LiYPt2Ge2 (space group P-3m1)
functional: r²SCAN
width of the hyperbolic frequency range: 0.00 eV
⟨ε2^inter⟩ (800–2500 nm): 21

Ba2MgIn2As4 (space group C2/m)
functional: r²SCAN+rVV10
average volume of barium atoms by Bader partitioning: 27.9 Å³
average volume of magnesium atoms by Bader partitioning: 7.4 Å³
average volume of indium atoms by Bader partitioning: 21.4 Å³
average volume of arsenic atoms by Bader partitioning: 35.4 Å³

RbKCeBr6 (space group P-31c)
functional: r²SCAN+rVV10
average volume per atom: 40.2 A^3/atom

L12 TaCo3 (space group Pm-3m), -3% [111] uniaxial strain
functional: rMS-RPBEl
average DOS within approximately ±0.2 eV of the Fermi level: 0.651 states/eV per atom
avg. Fermi velocity vF: 3.082 10⁵ m/s
strain energy: 16.36 meV per atom
σ (uniaxial, tension positive): -14.95 GPa

SrAgGe (space group P-6m2)
functional: r²SCAN, from the Fermi surface
directionally averaged Drude plasma energy: 4.41 eV

La2PdZn4Ge3 (space group P-4m2)
functional: r²SCAN
interband imaginary permittivity ε″ at 3 eV: 17
interband imaginary permittivity ε″ at 5 eV: 8.2

ErSF (space group P4/nmm), at 600 kelvin
functional: r²SCAN
frequency at 50% cumulative lattice thermal conductivity for 100 nm grains: 79 cm⁻¹
frequency at 90% cumulative lattice thermal conductivity for 100 nm grains: 261 cm⁻¹

BiCuIrO6 (space group Pc)
functional: r²SCAN
energy above the convex hull: 54 meV per atom
cohesive energy Ec: 4.20 eV/atom
calculated density: 8.90 g cm⁻³
ΔHf (incl. SOC): -0.784 eV/atom

MgCoSi (space group P4/nmm)
functional: r²SCAN
bare intraband plasma frequency ħω_p: 4.94 eV
minimum principal-axis bare plasma energy ħω_p,min: 4.77 eV
lowest plasmon energy: 17.98 eV
plasmonic quality factor −ε1/ε2 at 633 nm: 0.19
solar absorptance αs (opaque): 45 %
T_lum (film thickness 10 nm): 36 %

ZnIn4N4S (space group R3m), under biaxial strain of -2% in the (0001) plane
functional: PBEsol
wavenumber of the lowest-lying optical phonon at the Brillouin zone centre (negative if imaginary): 40.16 cm⁻¹

Na2Re3S6 (space group C2/c)
functional: r²SCAN
elastic stiffness constant C46: -0.2 GPa

CsKCd2As2 (space group P4mm)
functional: r²SCAN+rVV10
effective mass of holes in the a–b plane: 0.34 m_0
hole effective mass along [001]: 3.4 m_0

Mg2NF (space group I41/amd), vanadium incorporated on the Mg sublattice
functional: r²SCAN with HSE06 band edges
zero-phonon energy for hole capture at a centre of charge +1: 2.02 eV
relaxation energy for hole capture in charge state +1: 1.51 eV
avg. phonon energy (h⁺ capture at q = +1): 51 meV
lower bound on the Huang–Rhys factor S for hole capture in charge state +1: 29.5
classical hole capture barrier (q = +1): 0.04 eV

AgInSiS4 (space group I-4), at 600 kelvin
functional: r²SCAN
frequency at 50% cumulative lattice thermal conductivity for 100 nm grains: 30 cm⁻¹
frequency at 90% cumulative lattice thermal conductivity for 100 nm grains: 83 cm⁻¹

GaN (space group P63mc), B migration by the interstitial mechanism, wurtzite, charge +3
functional: HSE06
migration barrier within the (0 0 1) plane: 1.33 eV

Zn4Te2SeS (space group I-42m)
functional: HSE06+D3
calculated band gap Eg: 2.02 eV

amorphous Zr0.42Al0.23Hf0.18Si0.17O1.885
functional: r²SCAN+rVV10
remark: a learned potential made the glass
dielectric constant (electronic part): 3.85
static permittivity εs: 15.0

RbKBa5MgFe4W2O19 (space group P3m1), (11-20)-oriented surface
functional: r²SCAN
surface energy γ: 0.94 J m⁻²

Cd2MnTe3 (space group P3m1)
functional: r²SCAN+rVV10 shifted to the HSE06 gap
calculated offset of the absorption onset above the band gap: 0.08 eV
direct absorption edge (α = 10 μm⁻¹): 2.84 eV
direct optical absorption coefficient α at λ = 589 nm: 1.3 per μm
ideal solar conversion efficiency of a 0.5 micron thick PV cell without phonon-assisted absorption: 20.3 %

BaCu2InSe4 (space group I-42m)
functional: r²SCAN+rVV10
small-sphere absorption in water over the 400–700 nm range: 8.5 μm²/μm³
small-sphere absorption in water over the 700–1350 nm range: 2.6 μm²/μm³

Ba3In2MoO9 (space group P-3m1)
functional: r²SCAN shifted to the HSE06 gap
ordinary-ray index of refraction at a wavelength of 589 nm: 2.23
refractive index n in the crystallographic c direction at λ = 589 nm: 2.24

BaSrCaFeO6 (space group F-43m)
functional: r²SCAN+U
perceptual lightness L*: 56
CIE 1976 a* coordinate: -2
CIELAB b*: -16
chroma (C*ab): 16

Nb2Pd3Se8 (space group Pbam), Se monovacancy, Wyckoff site 4h, x = 0.07, y = 0.38, z = 0.5
functional: DD-RSH-CAM
donor level (1+/0) above Ev: 0.35 eV
donor level (1+/0) below Ec: 0.65 eV

RbPbVS4 (space group P21/m)
functional: r²SCAN+rVV10
first-neighbor distance r(V–S): 2.14 Å
first-neighbor distance r(Pb–S): 2.89 Å
first-neighbor distance r(Rb–S): 3.34 Å

Tb3Ni13B2 (space group P6/mmm)
functional: r²SCAN
elastic stiffness constant C11: 276 GPa
elastic stiffness constant C12: 111 GPa
elastic stiffness constant C13: 111 GPa
elastic stiffness constant C33: 320 GPa
elastic stiffness constant C44: 76.4 GPa

film of Fm-3m DyH2(111) on P4/nmm CaHCl(001)
functional: r²SCAN+rVV10
remark: this method failed a lab check: work of separation
ideal work of separation: 0.263 J m⁻²

Pb2ZrTiO6 (space group R3m), Co incorporated on the Ti sublattice
functional: r²SCAN with HSE06 band edges
remark: further charges may be stable
ZPL energy for electron capture by the 0 charge state: 3.01 eV
lattice relaxation energy for electron capture by the 0 charge state: 0.63 eV
mean phonon energy of the q → q − 1 electron-capture transition with q = 0: 66 meV
photoluminescence peak energy for radiative recombination of a conduction-band electron with the defect in charge state 0: 2.37 eV
photoluminescence linewidth at 300 K for recombination of a conduction-band electron with the defect in charge state 0: 0.52 eV

Bi2Ti2O7 (space group C2/m), holes in the valence band
functional: r²SCAN + spin-orbit coupling
(S²σ/τ)_max at T = 300 K: 9.9 ×10¹⁰ W/(m K² s)
(S²σ/τ)_max at T = 600 K: 22 ×10¹⁰ W/(m K² s)
(S²σ/τ)_max at T = 900 K: 29 ×10¹⁰ W/(m K² s)

Ti5GeSb3 (space group P63/mcm)
functional: r²SCAN
density of states at the Fermi energy including spin-orbit interaction: 0.60 per eV per atom

Ba3Ge2P4 (space group C2/c)
functional: r²SCAN+rVV10
enthalpy of formation: -0.85 eV/atom

La2OSe2 (space group Pnma)
functional: r²SCAN+rVV10
La 5d electron count per atom (filled states): 1.5
barycentre of the filled part of the La 5d band referenced to the valence band edge Ev: -2.61 eV
La 4f electron count per atom (filled states): 0.2
barycentre of the filled part of the La 4f band referenced to the valence band edge Ev: -1.61 eV
O 2p electron count per atom (filled states): 4.7
barycentre of the filled part of the O 2p band referenced to the valence band edge Ev: -2.90 eV

FeCo7 (space group Cmmm)
functional: PET-OMat-S (machine-learned potential)
average volume per atom: 11.0 A^3/atom